DFT results

When V_Pt^{×} in Pt3Sc2Si2 (Pbam) (Wyckoff position 2a at (0, 0, 0), Pt-rich limit) is calculated with r²SCAN, the E_form is 2.94 eV.
When V_As^{×} in AlIn3P3As (Pmm2) (32-atom supercell, elemental reference states) is calculated with PET-OMat-S (machine-learned potential), the E_form is 1.93 eV.
When V_In^{×} (next to 1 Hf, 4 In and 7 Ti) in In6Ti5Hf (Immm) (36-atom supercell, elemental reference states) is calculated with GGA-PBEsol, the E_form is 2.35 eV.
We ran MACE-MPA-0 (machine-learned potential) on a neutral N interstitial in Mo4Pt3Ag (Cmm2) (32-atom cell, from the pure elements) and found that its E_form is -0.16 eV.
We ran GGA-PBEsol on V_Zn^{×} (site 1 of 4) in Zn8CuHf3 (Cm) (36-atom supercell, elemental reference states) (remark: doubtful: it relaxed to a cell whose proportions differ from the given one's by over 8%) and found that its E_form is 0.71 eV.
We ran SOGGA on a neutral Rh vacancy in Mg2NbRh4In (P4/mmm) (32-atom cell, from the pure elements) (remark: doubtful: it includes the strain energy of another functional's geometry) and found that its E_form is 2.13 eV.
We ran r²SCAN on V_O^{×} in Ca3TeO6 (calcium orthotellurate) (R-3) (at the O-rich extreme) and found that its E_form is 4.00 eV.
When a neutral As vacancy (next to 2 As and 1 Pd) in Ca3Pd2As4 (C2/m) (36-atom cell, from the pure elements) is calculated with rev-vdW-DF2 (remark: doubtful: it includes the strain energy of another functional's geometry), the E_form is 0.84 eV.
We ran HSE on Ga_Rh^{×} (4-fold site) in Ga4NiRh3Ca2 (P-4m2) (30-atom supercell, elemental reference states) (remark: doubtful: it includes the strain energy of another functional's geometry) and found that its E_form is 1.85 eV.
When a neutral Cu vacancy in CuMg3O4 (Cmmm) (Cu-rich) is calculated with r²SCAN, the E_form is 0.96 eV.
We ran GGA-PBEsol on a neutral Sn vacancy (next to 12 Pd) in Pd7Au6Sn3 (P4/mmm) (32-atom cell, from the pure elements) and found that its E_form is 3.23 eV.
When V_Au^{×} in AuRbCsP (Amm2) (32-atom supercell, elemental reference states) is calculated with PET-OMat-S (machine-learned potential), the E_form is 1.63 eV.
When V_Al^{×} (5-fold site) in Al6Au2Ba2Si3 (I4mm) (26-atom supercell, elemental reference states) is calculated with r²SCAN, the E_form is 0.90 eV.
When V_Hf^{×} in Hf3Te2 (I4/mmm) (4e (0, 0, 0.41), Hf-rich environment) is calculated with r²SCAN+rVV10, the E_form is 2.46 eV.
When V_Zr^{×} (3-fold site) in InZr4N3 (P63/mmc) (48-atom supercell, elemental reference states) is calculated with r²SCAN, the E_form is 3.10 eV.
We ran r²SCAN on a neutral Sb vacancy (next to 8 Cs and 3 K) in Cs4RbKSb2 (P-6m2) (32-atom cell, from the pure elements) and found that its E_form is 3.05 eV.
We ran TM on V_La^{×} (site 4 of 5) in SnInLa14 (P4/mmm) (32-atom supercell, elemental reference states) (remark: doubtful: it includes the strain energy of another functional's geometry) and found that its E_form is 1.81 eV.
We ran PBEsol+D3(BJ) on P_i^{×} in wurtzite boron phosphide (supercell of 36 atoms, under boron-rich conditions) (remark: doubtful: it includes the strain energy of another functional's geometry) and found that its E_form is 7.83 eV.
We ran DFT-LDA on a neutral P vacancy in Cu3PS4 (P-43m) (32-atom cell, from the pure elements) (remark: doubtful: it includes the strain energy of another functional's geometry) and found that its E_form is 3.03 eV.
When a neutral Se vacancy (site 2 of 4) in CdHg4SSe4 (Imm2) (30-atom cell, from the pure elements) is calculated with HSE (remark: doubtful: it includes the strain energy of another functional's geometry), the E_form is 2.11 eV.
When a neutral In-on-Fe antisite in FeNi2InC (P4/mmm) (30-atom cell, from the pure elements) is calculated with PET-OMat-S (machine-learned potential) (remark: not the ground state), the E_form is 3.54 eV.
When a neutral In-on-Sr antisite in SrLaIn (P63/mmc) (36-atom cell, from the pure elements) is calculated with PET-MAD-S 1.6 (machine-learned potential), the E_form is -0.52 eV.
When V_P^{×} (site 1 of 3) in GaIn5P3As3 (Pm) (24-atom supercell, elemental reference states) is calculated with r²SCAN, the E_form is 2.66 eV.
When V_P^{×} in MnZrP (Pnma) (at the P-rich extreme) is calculated with r²SCAN, the E_form is 4.62 eV.